Crystal  Symmetry  Theory  Result
Mg2ZnO3  P-3m1  MACE-MPA-0+D3(BJ) (machine-learned potential)  volume of the unit cell (Z = 1) 57.27 Å³
CuNi₂Ti  I4/mmm  PET-OMat-S (machine-learned potential)  unit cell volume 96.45 Å³; number of atoms in the cell 8
Be₂KLiP₂  C2/m  vdW-DF2  unit-cell volume 215.5 Å³; number of atoms in the cell 12
HfW2N3  P21/m  HSE06  unit-cell volume 125.8 Å³; number of atoms in the cell 12
CaNa₂O₇Ta₂  I4/mmm  HSE06  volume of the conventional unit cell (24 atoms) 314.9 Å³
B₃CuLi₂Ni₃  C222  r2SCAN  conventional cell volume (36 atoms) 349.6 Å³
AlGe₃O₁₆V₈  P4̄m2  r2SCAN  unit cell volume 292.0 Å³; number of formula units Z 1; volume per atom 10.43 Å³
fluorite-type AuGa₂  -  r2SCAN  volume of the unit cell 226.9 Å³; number of atoms in the cell 12; volume per atom 18.91 Å³